Task: estimate the PBEsol+DMFT result for CrMo3Ru2 (space group No. 166) (under biaxial strain of +2.4% in the (11-20) plane, other dimensions fixed).
Answer: linear specific heat coefficient γ 10.302 mJ/(mol K²)

Task: estimate the r2SCAN meta-GGA result for Sc8CP3Te3 (space group R-3m).
Answer: ΔE_hull 90 meV atom⁻¹, atomization energy per atom 5.10 eV per atom, electronic density of states at the Fermi level N(E_F) 0.78 per eV per atom, Sommerfeld parameter γ from the bare DOS at E_F 27.5 mJ/(mol K²), ρ 4.19 g/cm^3 and energy of formation including the spin-orbit interaction -1.314 eV per atom

Q: What does r²SCAN+rVV10 give for Rb2TlTeSe (space group P21/m)?
A: The ΔE_hull is 21 meV atom⁻¹, the atomization energy per atom is 2.78 eV per atom, the electronic density of states at the Fermi level N(E_F) is 0.12 per eV per atom, the Sommerfeld parameter γ from the bare DOS at E_F is 1.45 mJ/(mol K²), the ρ is 5.05 g/cm^3 and the energy of formation including the spin-orbit interaction is -0.933 eV per atom.

Task: estimate the r2SCAN meta-GGA result for Nb4S8V (space group No. 194).
Answer: isochoric molar heat capacity at 50 K 34 J/(mol K), isochoric molar heat capacity at 100 K 120 J/(mol K), isochoric molar heat capacity at 200 K 237 J/(mol K), isochoric molar heat capacity at 298 K 280 J/(mol K), isochoric molar heat capacity at 600 K 312 J/(mol K) and isochoric molar heat capacity at 1000 K 320 J/(mol K)

Q: What does r2SCAN meta-GGA give for Au5Cu4Ta (space group No. 123)?
A: The ΔE_hull is 22 meV atom⁻¹, the atomization energy per atom is 4.12 eV per atom, the electronic density of states at the Fermi level N(E_F) is 0.36 per eV per atom, the Sommerfeld parameter γ from the bare DOS at E_F is 8.5 mJ/(mol K²), the ρ is 15.63 g/cm^3 and the energy of formation including the spin-orbit interaction is -0.068 eV per atom.

Task: estimate the r2SCAN meta-GGA result for the AgAl phase.
Answer: relative formation volume -0.383 %, energy of formation ΔE_f -4.62 kJ/mol, signed distance to the convex hull of competing phases (negative if stable) -4.6 kJ/mol, Young's modulus E 103 GPa, bulk modulus 102 GPa and rigidity modulus 39 GPa

Task: estimate the PBEsol+DMFT result for AlCuMo2 (space group No. 123).
Answer: linear specific heat coefficient γ 4.868 mJ/(mol K²)

Q: What does PBEsol+DMFT give for Co9GaSc2 (space group No. 123)?
A: The linear specific heat coefficient γ is 130.4 mJ/(mol K²).

Q: What does r2SCAN meta-GGA give for Rh2SnZr2 (space group No. 127)?
A: The ΔE_hull is 30 meV atom⁻¹, the atomization energy per atom is 5.93 eV per atom, the electronic density of states at the Fermi level N(E_F) is 0.45 per eV per atom, the Sommerfeld parameter γ from the bare DOS at E_F is 5.35 mJ/(mol K²), the ρ is 9.03 g/cm^3 and the energy of formation including the spin-orbit interaction is -0.819 eV per atom.

Task: estimate the PBEsol+DMFT result for HfTi2AlC4 (space group Pmmm).
Answer: linear specific heat coefficient γ 6.696 mJ/(mol K²)

Q: What does r2SCAN meta-GGA give for CeH5Mn (space group No. 63)?
A: The ΔE_hull is 10 meV atom⁻¹, the atomization energy per atom is 3.08 eV per atom, the electronic density of states at the Fermi level N(E_F) is 0.15 per eV per atom, the Sommerfeld parameter γ from the bare DOS at E_F is 2.45 mJ/(mol K²) and the ρ is 5.58 g/cm^3.

Task: estimate the r²SCAN+rVV10 result for C8H16N2O8S2 (space group No. 2).
Answer: isochoric molar heat capacity at 50 K 79 J/(mol K), isochoric molar heat capacity at 100 K 173 J/(mol K), isochoric molar heat capacity at 200 K 277 J/(mol K), isochoric molar heat capacity at 298 K 360 J/(mol K), isochoric molar heat capacity at 600 K 562 J/(mol K) and isochoric molar heat capacity at 1000 K 702 J/(mol K)

Q: What does PBEsol+DMFT give for AgPdS4V2 (space group No. 164)?
A: The linear specific heat coefficient γ is 11.712 mJ/(mol K²).

Task: estimate the r2SCAN meta-GGA result for Au2CuPd2 (space group No. 12).
Answer: ΔE_hull 28 meV atom⁻¹, atomization energy per atom 3.89 eV per atom, electronic density of states at the Fermi level N(E_F) 0.33 per eV per atom, Sommerfeld parameter γ from the bare DOS at E_F 3.90 mJ/(mol K²), ρ 14.51 g/cm^3 and energy of formation including the spin-orbit interaction -0.114 eV per atom

Task: estimate the r2SCAN meta-GGA result for CuGe3Pt4Y2 (space group No. 115).
Answer: ΔE_hull 20 meV atom⁻¹, atomization energy per atom 5.54 eV per atom, electronic density of states at the Fermi level N(E_F) 0.47 per eV per atom, Sommerfeld parameter γ from the bare DOS at E_F 11.1 mJ/(mol K²), ρ 11.38 g/cm^3 and energy of formation including the spin-orbit interaction -0.878 eV per atom

Task: estimate the r2SCAN meta-GGA result for CuPd7 (space group No. 225).
Answer: S_vib(50 K) 28.0 J/(mol K), S_vib(100 K) 100.0 J/(mol K), S_vib(200 K) 213.6 J/(mol K), S_vib(298 K) 288.0 J/(mol K), S_vib(600 K) 424.0 J/(mol K) and S_vib(1000 K) 525.6 J/(mol K)

Q: What does r2SCAN meta-GGA give for Ca5Zn3 (space group No. 123)?
A: The ΔE_hull is 2 meV atom⁻¹, the atomization energy per atom is 2.04 eV per atom, the electronic density of states at the Fermi level N(E_F) is 0.79 per eV per atom, the Sommerfeld parameter γ from the bare DOS at E_F is 14.88 mJ/(mol K²) and the ρ is 2.86 g/cm^3.

Task: estimate the r2SCAN meta-GGA result for Er3FeGe3 (space group No. 63).
Answer: ΔE_hull 89 meV atom⁻¹, electronic density of states at the Fermi level N(E_F) 0.53 per eV per atom, Sommerfeld parameter γ from the bare DOS at E_F 8.68 mJ/(mol K²), ρ 9.01 g/cm^3 and total magnetization excluding 4f moments 2.55 μB per formula unit

Q: What does r2SCAN meta-GGA give for Au2SnZn2 (space group No. 139)?
A: The ΔE_hull is 59 meV atom⁻¹, the atomization energy per atom is 2.74 eV per atom, the electronic density of states at the Fermi level N(E_F) is 0.28 per eV per atom, the Sommerfeld parameter γ from the bare DOS at E_F is 3.30 mJ/(mol K²), the ρ is 11.41 g/cm^3 and the energy of formation including the spin-orbit interaction is -0.137 eV per atom.

Task: estimate the r2SCAN meta-GGA result for W5Mn (space group Cmmm).
Answer: ΔE_hull 106 meV atom⁻¹, atomization energy per atom 7.07 eV per atom, electronic density of states at the Fermi level N(E_F) 0.55 per eV per atom, Sommerfeld parameter γ from the bare DOS at E_F 7.74 mJ/(mol K²), ρ 17.5 g/cm^3 and energy of formation including the spin-orbit interaction 0.114 eV per atom

Task: estimate the PBEsol+DMFT result for AlCo2Sc (space group No. 225) (lattice fixed to that of ScCo2Sn).
Answer: linear specific heat coefficient γ 1.884 mJ/(mol K²)

Q: What does r²SCAN, harmonic, at constant volume give for Mn5N5Ni (space group No. 123)?
A: The harmonic vibrational heat capacity at 298 K calculated with r2SCAN is 222 J/(mol K).

Q: What does r2SCAN meta-GGA give for O2SbY2 (space group No. 139)?
A: The ΔE_hull is 0.0 meV atom⁻¹, the atomization energy per atom is 6.27 eV per atom, the electronic density of states at the Fermi level N(E_F) is 0.13 per eV per atom, the Sommerfeld parameter γ from the bare DOS at E_F is 1.50 mJ/(mol K²), the ρ is 5.61 g/cm^3 and the energy of formation including the spin-orbit interaction is -2.976 eV per atom.

Q: What does r2SCAN meta-GGA give for ordered CaGa3.5Al0.5 (space group No. 115)?
A: The ΔE_hull is 6 meV atom⁻¹, the atomization energy per atom is 3.18 eV per atom, the electronic density of states at the Fermi level N(E_F) is 0.20 per eV per atom, the Sommerfeld parameter γ from the bare DOS at E_F is 2.40 mJ/(mol K²) and the ρ is 4.99 g/cm^3.

Q: What does r2SCAN meta-GGA give for Ga4LaRhRu2 (space group No. 166)?
A: The ΔE_hull is 88 meV atom⁻¹, the atomization energy per atom is 4.69 eV per atom, the electronic density of states at the Fermi level N(E_F) is 0.69 per eV per atom, the Sommerfeld parameter γ from the bare DOS at E_F is 13.12 mJ/(mol K²) and the ρ is 8.67 g/cm^3.

Q: What does r2SCAN meta-GGA give for Ag3In4La2Mg (space group No. 115)?
A: The ΔE_hull is 46 meV atom⁻¹, the atomization energy per atom is 3.19 eV per atom, the electronic density of states at the Fermi level N(E_F) is 0.58 per eV per atom, the Sommerfeld parameter γ from the bare DOS at E_F is 13.6 mJ/(mol K²) and the ρ is 7.25 g/cm^3.

Q: What does PBEsol+DMFT give for BeCuSe2 (space group No. 122)?
A: The linear specific heat coefficient γ is 7.720 mJ/(mol K²).

Q: What does r2SCAN meta-GGA give for Cr2HfPt9 (space group No. 123)?
A: The ΔE_hull is 1 meV atom⁻¹, the atomization energy per atom is 5.98 eV per atom, the electronic density of states at the Fermi level N(E_F) is 0.97 per eV per atom, the Sommerfeld parameter γ from the bare DOS at E_F is 27.4 mJ/(mol K²), the ρ is 18.48 g/cm^3 and the energy of formation including the spin-orbit interaction is -0.587 eV per atom.

Q: What does r2SCAN meta-GGA give for Au8Ni2Zn (space group No. 12)?
A: The ΔE_hull is 64 meV atom⁻¹, the atomization energy per atom is 3.46 eV per atom, the electronic density of states at the Fermi level N(E_F) is 0.45 per eV per atom, the Sommerfeld parameter γ from the bare DOS at E_F is 11.7 mJ/(mol K²), the ρ is 16.64 g/cm^3 and the energy of formation including the spin-orbit interaction is -0.003 eV per atom.

Q: What does PBEsol+DMFT give for AlCo2Ti2 (space group No. 71)?
A: The linear specific heat coefficient γ is 8.965 mJ/(mol K²).

Task: estimate the r2SCAN meta-GGA result for the NiAl phase.
Answer: relative formation volume -11.2 %, energy of formation ΔE_f -130.6 kJ/mol, signed distance to the convex hull of competing phases (negative if stable) -11.0 kJ/mol, Young's modulus E 219 GPa, bulk modulus 177 GPa and rigidity modulus 85 GPa

Task: estimate the r2SCAN meta-GGA result for GaIn6Zn (space group No. 38).
Answer: atomization energy per atom 2.26 eV per atom, electronic density of states at the Fermi level N(E_F) 0.41 per eV per atom, Sommerfeld parameter γ from the bare DOS at E_F 7.76 mJ/(mol K²) and ρ 7.13 g/cm^3